Calculated properties

| crystal | symmetry | method | result |
|---|---|---|---|
| GaAl$_2$BAs$_4$ | No. 156 | SevenNet-0 (machine-learned potential) | unit-cell volume 168.0 Å³; number of formula units Z 1; volume per atom 21.00 Å³ |
| Cd$_4$Zn$_6$SeS$_3$Te$_6$ | No. 8 | r²SCAN | unit-cell volume 1104 Å³; number of atoms in the cell 40; volume per atom 27.60 Å³ |
| HfTiCSi | No. 31 | PET-OMAD-S (machine-learned potential) | unit-cell volume (Z = 2) 105.1 Å³ |
| KNa$_2$As | No. 59 | r²SCAN | unit-cell volume 237.7 Å³; number of formula units Z 2 |